Compound  Space group  Method  Unit-cell volume (hexagonal axes, Z = 3) [Å³]
GaAl2B2Sb5  R3m  r²SCAN0  726.5